First-principles data

formula & space group & theory & result \\
\hline
magnesium platinum arsenide MgPt5As & P4/mmm & r²SCAN & plasma frequency 4.3 eV; RMS Fermi speed 0.54 ×10⁶ m/s; D(EF) including both spins 0.39 per eV per atom; electron–phonon mass-enhancement parameter λ 0.24; electron–phonon transport coupling constant λtr 0.25; phonon energy at which the cumulative transport electron-phonon coupling reaches half its total 11 meV \\
tantalum carbide Ta4C3 & R3m & r²SCAN & ωp (E ∥ a) 2.1 eV; c-axis plasma frequency 1.8 eV \\
YNiGa4 intermetallic & Cmcm & r²SCAN & plasma frequency 4.8 eV; RMS Fermi speed 0.69 ×10⁶ m/s; D(EF) including both spins 0.31 per eV per atom; electron–phonon mass-enhancement parameter λ 0.45; electron–phonon transport coupling constant λtr 0.47; phonon energy at which the cumulative transport electron-phonon coupling reaches half its total 13 meV \\
FeB-type LaCu & - & r²SCAN & ωp (E ∥ a) 2.9 eV; plasma energy ħω_p in the b direction 2.0 eV; c-axis plasma frequency 2.4 eV \\
Nb2CTeSe & P3m1 & r²SCAN & ωp (E ∥ a) 2.3 eV; c-axis plasma frequency 0.52 eV \\
HfTiN2 & R-3m & r²SCAN & plasma frequency 7.1 eV; RMS Fermi speed 0.72 ×10⁶ m/s; logarithmic moment ωln of the Eliashberg function 27 meV; ħω̄_2 37 meV; Eliashberg function moment 2∫ω α²F(ω) dω 1100 meV²; energy below which phonons contribute 50% of the EPC constant λ 25 meV \\
Co2Al2Si & P-3m1 & r²SCAN & plasma frequency 5.0 eV; RMS Fermi speed 0.46 ×10⁶ m/s; logarithmic moment ωln of the Eliashberg function 27 meV; ħω̄_2 30 meV; Eliashberg function moment 2∫ω α²F(ω) dω 230 meV²; energy below which phonons contribute 50% of the EPC constant λ 28 meV \\
LuNi4Cd intermetallic & F-43m & r²SCAN & plasma frequency 3.8 eV; RMS Fermi speed 0.34 ×10⁶ m/s; logarithmic moment ωln of the Eliashberg function 19 meV; ħω̄_2 21 meV; Eliashberg function moment 2∫ω α²F(ω) dω 59 meV²; energy below which phonons contribute 50% of the EPC constant λ 19 meV \\
Tm2NiSn6 & Cmmm & r²SCAN & plasma frequency 4.7 eV; RMS Fermi speed 0.81 ×10⁶ m/s; logarithmic moment ωln of the Eliashberg function 12 meV; ħω̄_2 14 meV; Eliashberg function moment 2∫ω α²F(ω) dω 57 meV²; energy below which phonons contribute 50% of the EPC constant λ 13 meV \\
molybdenum nickel boride Mo3NiB3 & Cmcm & r²SCAN & plasma frequency 3.9 eV; RMS Fermi speed 0.41 ×10⁶ m/s; D(EF) including both spins 0.36 per eV per atom; electron–phonon mass-enhancement parameter λ 0.35; electron–phonon transport coupling constant λtr 0.36; phonon energy at which the cumulative transport electron-phonon coupling reaches half its total 27 meV \\
η-AuSn4 & Ccce & r²SCAN & plasma frequency 5.5 eV; RMS Fermi speed 0.82 ×10⁶ m/s; D(EF) including both spins 0.44 per eV per atom; electron–phonon mass-enhancement parameter λ 0.84; electron–phonon transport coupling constant λtr 0.83; phonon energy at which the cumulative transport electron-phonon coupling reaches half its total 6.4 meV \\
Nb7B4C4 & Immm & r²SCAN & plasma frequency 3.8 eV; RMS Fermi speed 0.57 ×10⁶ m/s; D(EF) including both spins 0.19 per eV per atom; electron–phonon mass-enhancement parameter λ 0.40; electron–phonon transport coupling constant λtr 0.54; phonon energy at which the cumulative transport electron-phonon coupling reaches half its total 24 meV \\